Simulation summary

r2SCAN gives In2Al [C2/c, #15] an absorption of a small sphere in water (400 to 700 nm) of 3.5 μm²/μm³ and an absorption of a small sphere in water (700 to 1350 nm) of 0.98 μm²/μm³.